Computed values

crystal	theory	remark	result
Mo0.25W0.75Se2 on MoSeS	HSE06 with r²SCAN's spin-orbit shift	-	calculated band gap E_g of MoSeS 1.94 eV; calculated band gap E_g of Mo0.25W0.75Se2 1.74 eV
vertical ZrNBr/In2Se3-tet heterostructure of monolayers	HSE06 with r²SCAN's spin-orbit shift	-	calculated band gap E_g of In2Se3-tet 1.50 eV; calculated band gap E_g of ZrNBr 2.58 eV
vertical MoSi2N4/PtSe2 heterostructure of monolayers	HSE06 with r²SCAN's spin-orbit shift	-	calculated band gap E_g of PtSe2 1.74 eV; calculated band gap E_g of MoSi2N4 2.40 eV
vertical InOCl/GeSe heterostructure of monolayers	HSE06 with r²SCAN's spin-orbit shift	-	calculated band gap E_g of GeSe 1.82 eV; calculated band gap E_g of InOCl 4.25 eV
MoTeSe on Mo0.25W0.75Se2	HSE06 with r²SCAN's spin-orbit shift	-	calculated band gap E_g of Mo0.25W0.75Se2 1.74 eV; calculated band gap E_g of MoTeSe 1.59 eV
vertical InOCl/CdI2 heterostructure of monolayers	HSE06 with r²SCAN's spin-orbit shift	-	calculated band gap E_g of CdI2 3.12 eV; calculated band gap E_g of InOCl 4.25 eV
GaS on GeSe	HSE06 with r²SCAN's spin-orbit shift	-	calculated band gap E_g of GeSe 1.819 eV; calculated band gap E_g of GaS 3.297 eV
vertical YOBr/MgAl2S4 heterostructure of monolayers	HSE06 with r²SCAN's spin-orbit shift	-	calculated band gap E_g of MgAl2S4 3.02 eV; calculated band gap E_g of YOBr 5.89 eV
WSeS on Mo0.5W0.5S2	HSE06 with r²SCAN's spin-orbit shift	-	calculated band gap E_g of Mo0.5W0.5S2 2.05 eV; calculated band gap E_g of WSeS 1.90 eV
In2Se3-oct on GeSe	HSE06 with r²SCAN's spin-orbit shift	unreliable, as it has next to no gap	calculated band gap E_g of GeSe 1.819 eV; calculated band gap E_g of In2Se3-oct 1.504 eV
vertical WTeSe/WSTe heterostructure of monolayers	HSE06 with r²SCAN's spin-orbit shift	-	calculated band gap E_g of WSTe 1.65 eV; calculated band gap E_g of WTeSe 1.49 eV